Calculations on NiAs-type molybdenum mononitride (P6_3/mmc, #194) with PET-MAD-S 1.6 (machine-learned potential) yield a volume of the unit cell (Z = 2) of 40.00 Å³ and a volume per atom of 10.00 Å³.

Calculations on Cd3HgZnS5 (Cm, #8) with Stillinger-Weber (force field) yield a volume of the unit cell of 476.1 Å³ and a number of formula units Z of 2.

With r2SCAN, we obtain for Ag2CdSiS4 (Pc, #7) a volume of the unit cell (Z = 2) of 356.8 Å³.

With HSE06, we obtain for Ag3BiCl6 (R-3, #148) a volume of the unit cell (hexagonal axes) of 807.6 Å³ and a number of formula units Z of 3.

With SCAN, we obtain for cubic rubidium lead bromide (Pm-3m, #221) a volume of the unit cell (5 atoms) of 204.6 Å³ and a volume per atom of 40.93 Å³.

Calculations on HfGeTe4 (Cmc2_1, #36) with vdW-DF-cx yield a volume of the unit cell of 683.5 Å³, a number of atoms in the cell of 24 and a volume per atom of 28.48 Å³.

With r2SCAN, we obtain for Ag2ZnPbTe4 (I-4) a volume of the unit cell of 528.2 Å³ and a number of formula units Z of 2.

With PBE, we obtain for Ga3AlN4 (C2/m, #12) a volume of the unit cell (16 atoms) of 150.4 Å³.